Computed values

| Crystal | Symmetry | System | Method | Remark | Result |
|---|---|---|---|---|---|
| o-hafnium oxide | Pca2₁ | silicon substituting for hafnium complexed with titanium substituting for hafnium | DFT (r2SCAN) | the host may rearrange around Si_Hf–Ti_Hf(+2) | association energy ((Si_Hf-Ti_Hf)²⁺ formed from Si_Hf⁺ + Ti_Hf⁺, > 0 is attractive) 0.45 eV |
| BaGaN (101) | Cmcm | - | DFT (r2SCAN) | - | surface energy σ 0.47 J m-2 |
| Nb₁₄MoGa | P4/mmm | - | DFT (r2SCAN) | - | mean imaginary part of the interband dielectric function from 800 to 2500 nm 58 |
| YBS₃O₁₂ | C2/c | interstitial oxygen | DD-RSH-CAM | - | (2+/+) defect level above the top of the valence band 0.53 eV; (2+/+) defect level below the bottom of the conduction band 10.07 eV; (+/0) defect level above the top of the valence band 3.23 eV; (+/0) defect level below the bottom of the conduction band 7.36 eV; (0/-) defect level above the top of the valence band 5.85 eV; (0/-) defect level below the bottom of the conduction band 4.75 eV |
| ZnGa₄P₄S | Imm2 | - | Boltzmann equation in r²SCAN+rVV10 | - | fraction of the phonon thermal conductivity carried by interband tunneling at room temperature (r2SCAN BTE) 0.85 %; max/min LTC anisotropy at room temperature (DFT-r2SCAN + BTE) 1.23; smallest eigenvalue of the κL tensor at room temperature (r2SCAN-BTE) 32.43 W m⁻¹ K⁻¹; mean fractional phonon linewidth at room temperature from r²SCAN Boltzmann transport calculations 0.77 %; average lattice thermal conductivity at room temperature (r2SCAN+rVV10) 37.0 W m⁻¹ K⁻¹ |
| LaRu₂(100) (Fd3̄m) on a Sm₂O₂S(011̄1) (P3̄m1) substrate | - | - | r²SCAN+rVV10 | this method failed a lab check: work of separation | work of separation per unit area 1.54 J m-2 |
| Cs₃TlCo₂F₈ | P3̄m1 | - | hybrid DFT (HSE06) | - | calculated band gap 5.09 eV |
| Ca₂Mg₃Pt₂Sn | Cm | - | DFT (r2SCAN) | - | hyperbolic bandwidth 0.00 eV; mean imaginary part of the interband dielectric function from 800 to 2500 nm 42 |